When trigonal Au$_3$CdSn [No. 156] is calculated with revPBE, the unit cell volume (5 atoms) is 113.7 Å³.
When monoclinic AlLu$_3$O$_9$SiSr [No. 14] is calculated with r²SCAN, the unit cell volume (60 atoms) is 798.0 Å³.
We ran r2SCAN+rVV10 on Ba6P2ON [C2/m] and found that its unit cell volume is 588.6 Å³ and its number of formula units Z is 2.
When cubic In$_{12}$La$_4$Mg [No. 229] is calculated with r²SCAN, the unit cell volume is 916.6 Å³ and the number of atoms in the cell is 34.
We ran r2SCAN+rVV10 on monoclinic As$_3$Au$_3$CuNb [No. 8] and found that its unit cell volume (Z = 20) is 2835 Å³.
When La2Ag2Ti3O10 [I4/mmm] is calculated with r²SCAN, the unit-cell volume (34 atoms) is 424.3 Å³.
We ran LDA on HfVN2 [P-6m2] and found that its cell volume is 38.70 Å³ and its number of formula units Z is 1.
We ran r2SCAN+D3(BJ) on triclinic C$_{17}$H$_{10}$N$_5$O$_8$Te$_4$ [No. 2] (remark: doubtful: the cell isn't fully relaxed) and found that its unit cell volume is 1110 Å³ and its number of formula units Z is 2.